First-principles data

R-3m PtCoO2(01-12) on R-3m ScAlCO(10-11)
functional: r²SCAN+rVV10
remark: this method failed a lab check: work of separation
work of interfacial separation: 1.75 J m⁻²

monoclinic ScNbO4(010)/hexagonal ZnO(10-10)
functional: r²SCAN+rVV10
work of interfacial separation: 1.82 J m⁻²
shortest nearest-neighbour distance across the interface: 1.98 Å
interface dipole (ID): -0.321 eV

Fm-3m PaN(110) on P63/mmc RhTe(10-10)
functional: r²SCAN+rVV10
work of interfacial separation: 1.96 J m⁻²
shortest nearest-neighbour distance across the interface: 2.28 Å
ΔΦ (PaN relative to RhTe): -1.97 eV

cubic AlSb(100)/tetragonal CuInTe2(001), coincidence cell 3
functional: r²SCAN+rVV10
work of interfacial separation: 2.08 J m⁻²
shortest nearest-neighbour distance across the interface: 2.53 Å
interface dipole (ID): -0.361 eV

P-3m1 ZrSe2(0001) on P21/c LaVO4(010), fit 2
functional: r²SCAN+rVV10
work of interfacial separation: 0.277 J m⁻²
shortest nearest-neighbour distance across the interface: 2.93 Å
interface dipole (ID): -0.106 eV

tetragonal Ba2HfS4(001)/orthorhombic CsCuO(100)
functional: r²SCAN+rVV10
work of interfacial separation: 0.57 J m⁻²
shortest nearest-neighbour distance across the interface: 2.43 Å
interface dipole (ID): 0.57 eV

cubic RuSe2(100)/tetragonal CdSiAs2(101)
functional: r²SCAN+rVV10
work of interfacial separation: 0.59 J m⁻²
shortest nearest-neighbour distance across the interface: 2.44 Å
interface dipole (ID): 0.33 eV

rhombohedral LaCuO2(01-12)/cubic ZnSe(100)
functional: r²SCAN+rVV10
work of interfacial separation: 0.894 J m⁻²
shortest nearest-neighbour distance across the interface: 1.95 Å
interface dipole (ID): -1.49 eV

cubic PtAs2(100)/rhombohedral RbSmO2(0001)
functional: r²SCAN+rVV10
work of interfacial separation: 0.49 J m⁻²
shortest nearest-neighbour distance across the interface: 3.55 Å
interface dipole (ID): 3.42 eV

tetragonal AlInP2(100) [zincblende (110)]/tetragonal La2O2Te(101)
functional: r²SCAN+rVV10
work of interfacial separation: 0.59 J m⁻²
shortest nearest-neighbour distance across the interface: 2.16 Å
interface dipole (ID): 2.23 eV

β-YF3-structured YF3(001) covered by Mo(110)
functional: r²SCAN+rVV10
remark: this method failed a lab check: a work of adhesion's change between two substrates
work of separation (WoS): 0.92 J m⁻²
min(W_sep, 2γ_metal): 0.92 J m⁻²
contact angle θ: 137 deg

rhombohedral PdCoO2(0001)/orthorhombic TiSi(110), coincidence cell 3
functional: r²SCAN+rVV10
work of interfacial separation: 4.80 J m⁻²
shortest nearest-neighbour distance across the interface: 2.25 Å
ΔΦ (PdCoO2 relative to TiSi): 0.447 eV

triclinic HfZrO4(101) [baddeleyite (-101)]/trigonal SrZn2P2(10-11)
functional: r²SCAN+rVV10
work of interfacial separation: 1.01 J m⁻²
shortest nearest-neighbour distance across the interface: 1.97 Å
interface dipole (ID): 0.113 eV

orthorhombic PdGe(011)/cubic Au(100)
functional: r²SCAN+rVV10
work of interfacial separation: 2.17 J m⁻²
shortest nearest-neighbour distance across the interface: 2.43 Å
ΔΦ (PdGe relative to Au): -0.507 eV

tetragonal SnO2(110)/cubic AlP(110)
functional: r²SCAN+rVV10
work of interfacial separation: 1.75 J m⁻²
shortest nearest-neighbour distance across the interface: 1.69 Å
interface dipole (ID): 1.01 eV

rhombohedral PdCoO2(0001)/tetragonal CaWO4(112), coincidence cell 3
functional: r²SCAN+rVV10
remark: this method failed a lab check: work of separation
work of interfacial separation: 1.35 J m⁻²

Nb(110) on Ti-ended Ti5Si3(0001) (Mn5Si3 structure)
functional: r²SCAN+rVV10
work of separation (WoS): 3.60 J m⁻²
min(W_sep, 2γ_metal): 3.60 J m⁻²
contact angle θ: 63 deg
metal–substrate distance: 1.28 Å

tetragonal ZnF2(110)/cubic CdTe(110)
functional: r²SCAN+rVV10
work of interfacial separation: 0.668 J m⁻²
shortest nearest-neighbour distance across the interface: 2.29 Å
interface dipole (ID): 1.01 eV

rhombohedral Ga2O3(01-12)/rhombohedral AgScO2(0001)
functional: r²SCAN+rVV10
work of interfacial separation: 1.05 J m⁻²
shortest nearest-neighbour distance across the interface: 2.11 Å
interface dipole (ID): 0.26 eV

hexagonal ZnO(0001)A/rhombohedral NaScO2(0001)
functional: r²SCAN+rVV10
work of interfacial separation: 1.75 J m⁻²
shortest nearest-neighbour distance across the interface: 2.02 Å
interface dipole (ID): 3.71 eV

P4/mmm MnPd(110) on I4/mcm CuAl2(110)
functional: r²SCAN+rVV10
work of interfacial separation: 2.91 J m⁻²
shortest nearest-neighbour distance across the interface: 2.47 Å
ΔΦ (MnPd relative to CuAl2): -0.361 eV

cubic Co2MnAl(110)/orthorhombic PtO2(100)
functional: r²SCAN+rVV10
remark: this method failed a lab check: work of separation
work of interfacial separation: 3.81 J m⁻²

Fm-3m Au(111) on Ibam Ba2ZnSb2(010)
functional: r²SCAN+rVV10
remark: this method failed a lab check: work of separation
work of interfacial separation: 1.24 J m⁻²

I-42d MgGeAs2(110) on R-3m Ba2NF(01-12)
functional: r²SCAN+rVV10
work of interfacial separation: 0.59 J m⁻²
shortest nearest-neighbour distance across the interface: 3.31 Å

Ga2O3(100) (β-gallia type) covered by Sn(100)
functional: r²SCAN+rVV10
remark: this method failed a lab check: a work of adhesion's change between two substrates
work of separation (WoS): 0.41 J m⁻²
min(W_sep, 2γ_metal): 0.41 J m⁻²
contact angle θ: 108 deg

hexagonal Ti3Al(0001)/tetragonal Pt3Ge(101)
functional: r²SCAN+rVV10
work of interfacial separation: 5.07 J m⁻²
shortest nearest-neighbour distance across the interface: 2.57 Å
ΔΦ (Ti3Al relative to Pt3Ge): -0.98 eV

I-42d CuBS2(101) on Pbca HfO2(010)
functional: r²SCAN+rVV10
work of interfacial separation: 1.39 J m⁻²
shortest nearest-neighbour distance across the interface: 1.94 Å
interface dipole (ID): 0.0531 eV

tetragonal TaBO4(110)/trigonal BaSb2O6(11-20)
functional: r²SCAN+rVV10
work of interfacial separation: 1.58 J m⁻²
shortest nearest-neighbour distance across the interface: 1.88 Å
interface dipole (ID): 1.02 eV

rhombohedral RbNdSe2(0001)/cubic InP(111)A, coincidence cell 2
functional: r²SCAN+rVV10
work of interfacial separation: 0.354 J m⁻²
shortest nearest-neighbour distance across the interface: 3.44 Å
interface dipole (ID): -1.78 eV

R-3c Ga2O3(0001) on C2/m In2Ge2O7(010)
functional: r²SCAN+rVV10
work of interfacial separation: 1.97 J m⁻²
shortest nearest-neighbour distance across the interface: 1.85 Å
interface dipole (ID): -0.21 eV

spinel-structured ZnGa2O4(001) covered by Co(0001)
functional: r²SCAN+rVV10
remark: this method failed a lab check: a work of adhesion's change between two substrates
work of separation (WoS): 1.38 J m⁻²
min(W_sep, 2γ_metal): 1.38 J m⁻²
contact angle θ: 117 deg

hexagonal Cr2AlC(0001)/hexagonal AlN(11-20)
functional: r²SCAN+rVV10
remark: this method failed a lab check: work of separation
work of interfacial separation: 2.93 J m⁻²